Computed values

| formula | symmetry | case | method | remark | surface energy [J/m²] |
|---|---|---|---|---|---|
| TiW3P4 | Pm | (011) surface | DFT-PBEsol | - | 1.89 |
| Y₃PtPd₂In₃ | P-62m, No. 189 | (10-10) facet, thickness t = 13.1 Å | r2SCAN+SOC | doubtful: it includes the strain energy of another functional's geometry | 1.34 |